First-principles data

## strontium tungstate (SrWO4) in P2_1/c, monoclinic
DFT-r2SCAN results
unit-cell volume: 376.6 Å³
number of formula units Z: 4

## Ta3NbTi2C6 in P3m1, trigonal
OFR2 results
unit-cell volume (12 atoms): 129.5 Å³
volume per atom: 10.79 Å³

## alpha-quartz GeO2 in P3121
DFT (LDA) results
unit-cell volume (Z = 3): 116.5 Å³

## Sr2ScPaO6 in P21/c
DFT-PBE results
unit-cell volume (20 atoms): 296.4 Å³

## zinc metastannate (ZnSnO3) in C2/m, monoclinic
rigid-ion Morse (force field) results
unit-cell volume (Z = 4): 242.4 Å³

## Sn7Ge in Cm, monoclinic
DFT-HSE06 results
unit-cell volume: 536.5 Å³
number of atoms in the cell: 16
volume per atom: 33.53 Å³

## LiMnPO4·6H2O in R3c, rhombohedral
r2SCAN+U+rVV10 results
unit-cell volume (hexagonal axes, Z = 6): 1233 Å³
volume per atom: 8.220 Å³

## Cd2Sn2S3Se in Cm, monoclinic
DFT-r2SCAN results
unit-cell volume (16 atoms): 402.2 Å³
volume per atom: 25.14 Å³

## wurtzite-stannite copper cadmium germanium sulfide in Pmn2_1, orthorhombic
r2SCAN+D3 results
unit-cell volume: 311.4 Å³
number of formula units Z: 2
volume per atom: 19.46 Å³

## LiYAl2 in Cmcm
DFT-PBE results
unit-cell volume: 319.0 Å³
number of formula units Z: 4

## Hf2ZrTiO8 in R3m, rhombohedral
r2SCAN+D3(BJ) results
unit-cell volume (hexagonal axes): 373.3 Å³
number of atoms in the cell: 36
volume per atom: 10.37 Å³

## Sn3SiC4 in P3m1
DFT (LDA) results
unit-cell volume: 114.6 Å³
number of formula units Z: 1

## klockmannite copper(II) selenide in P6_3/mmc, hexagonal
MACE-MPA-0 (a learned potential that was trained on PBE), at its own relaxed structure and not DFT's results
unit-cell volume: 247.0 Å³
number of atoms in the cell: 12

## beta-cristobalite silica in I-42d, tetragonal
PET-OMAD-S (machine-learned potential) results
unit-cell volume: 182.9 Å³
number of formula units Z: 4

## In7P2As3Sb2 in Cm, monoclinic
DFT-PBEsol results
unit-cell volume: 814.0 Å³
number of formula units Z: 2

## TaRu3 in Pm-3m
DFT-r2SCAN results
unit-cell volume (Z = 1): 58.00 Å³